DFT results

Calculations on ScGe3O6H3 in No. 160 with r2SCAN meta-GGA yield a volume of the conventional unit cell (hexagonal axes) of 549.6 Å³ and a number of formula units Z of 3.
Calculations on Hf2GeSiO8 in No. 119 with LAK yield a unit-cell volume (24 atoms) of 270.6 Å³ and a volume per atom of 11.28 Å³.
Calculations on ScC in No. 62 with DFT (PBEsol) yield a volume of the unit cell (16 atoms) of 194.1 Å³.
With r²SCAN+rVV10, we obtain for ZrCoZn in No. 63 a unit cell volume (12 atoms) of 180.2 Å³ and a volume per atom of 15.01 Å³.
Calculations on C16H8F6O6S2 in P-1 with HSE06+D3 yield a unit cell volume of 430.0 Å³, a number of atoms in the cell of 38 and a volume per atom of 11.31 Å³.
Calculations on ZrNiHg in No. 63 with r2SCAN meta-GGA yield a volume of the unit cell of 214.8 Å³ and a number of formula units Z of 4.
With optB86b-vdW, we obtain for B2NP in No. 187 a cell volume of 52.59 Å³, a number of formula units Z of 1 and a volume per atom of 13.15 Å³.
Calculations on MgCuO2 in No. 107 with DFT-LDA yield a conventional cell volume of 101.0 Å³, a number of atoms in the cell of 8 and a volume per atom of 12.63 Å³.
Calculations on Ta2NbCN2 in No. 38 with PET-OMAD-S (machine-learned potential) yield a unit-cell volume of 137.7 Å³ and a number of atoms in the cell of 12.
With DFT-LDA, we obtain for AlBN2 in No. 115 a unit cell volume (Z = 1) of 31.62 Å³.
With SG4, we obtain for CaCdOSe in No. 186 a cell volume V (8 atoms) of 165.1 Å³.
Calculations on Ti4GePN2 in P-6m2 with PET-OMat-S (machine-learned potential) yield a cell volume V of 100.9 Å³ and a number of atoms in the cell of 8.